Simulation summary

[PET-MAD, by classical dynamics] rhombohedral KAg3S2 [R-3m, no. 166], element: Ag, temperature: 600, vacancies: 0 (remark: an upper limit): log10 of the Ag tracer diffusivity (or its upper bound) at 600 K in the defect-free crystal from universal MLIP molecular dynamics = -7.83 cm²/s, log ionic conductivity log₁₀ σ_Ag at 600 K, or its upper bound, from universal-potential MD simulations of the ideal crystal = -3.04 S/cm